Q: What does r²SCAN give for BaCoAl$_{4}$ (space group Pmma, orthorhombic)?
A: The shear elastic modulus is 42.8 GPa, the E is 103 GPa, the Poisson's ratio is 0.20, the mass density is 4.10 g/cm³, the K is 55.9 GPa and the elastic anisotropy index Aᵁ is 0.63.

Task: estimate the r2SCAN+U+rVV10 result for MgCo5MnO12 (space group P1).
Answer: shear elastic modulus 56.6 GPa, E 142 GPa, Poisson's ratio 0.26, mass density 5.01 g/cm³, K 71.7 GPa and elastic anisotropy index Aᵁ 5.9

Q: What does r²SCAN give for V$_{4}$MnRu$_{5}$ (space group P4/mmm, tetragonal)?
A: The shear elastic modulus is 106 GPa, the E is 276 GPa, the Poisson's ratio is 0.30, the mass density is 9.40 g/cm³, the K is 233 GPa and the elastic anisotropy index Aᵁ is 0.04.

Q: What does r²SCAN give for Li5MgMn2N3S (space group Pc)?
A: The shear elastic modulus is 53 GPa and the E is 129 GPa.

Q: What does r²SCAN give for Fr2TlScF6 (space group Fm-3m)?
A: The shear elastic modulus is 14.9 GPa, the E is 39.6 GPa, the Poisson's ratio is 0.33, the mass density is 6.39 g/cm³, the K is 38.0 GPa and the elastic anisotropy index Aᵁ is 0.70.

Task: estimate the r²SCAN result for CoAuO$_{2}$ (space group P6$_{3}$/mmc, hexagonal).
Answer: shear elastic modulus 75 GPa and E 201 GPa

Task: estimate the r²SCAN result for Sc$_{6}$NbIn$_{5}$ (space group Cmmm, orthorhombic).
Answer: shear elastic modulus 36.6 GPa, E 95.2 GPa, Poisson's ratio 0.30, mass density 5.90 g/cm³, K 79.1 GPa and elastic anisotropy index Aᵁ 2.9

Q: What does r²SCAN give for MgBeSe$_{2}$ (space group I$\bar{4}$2d, tetragonal)?
A: The shear elastic modulus is 30 GPa and the E is 78 GPa.

Task: estimate the r2SCAN+rVV10 result for Sn$_{3}$GeTe$_{4}$ (space group R3m, rhombohedral).
Answer: shear elastic modulus 23.2 GPa, E 57.5 GPa, Poisson's ratio 0.24, mass density 6.25 g/cm³, K 35.8 GPa and elastic anisotropy index Aᵁ 3.0

Task: estimate the r²SCAN result for W$_{2}$Rh$_{9}$Ga (space group P4/mmm, tetragonal).
Answer: shear elastic modulus 149 GPa, E 379 GPa, Poisson's ratio 0.27, mass density 13.5 g/cm³, K 276 GPa and elastic anisotropy index Aᵁ 0.25

Task: estimate the r²SCAN result for ZrFe$_{6}$Ge$_{4}$ (space group R$\bar{3}$m, rhombohedral).
Answer: shear elastic modulus 62 GPa and E 164 GPa

Task: estimate the r2SCAN+rVV10 result for C12H10Br2 (space group C2/c).
Answer: shear elastic modulus 6.1 GPa, E 15.7 GPa, Poisson's ratio 0.30, mass density 2.09 g/cm³, K 12.4 GPa and elastic anisotropy index Aᵁ 5.3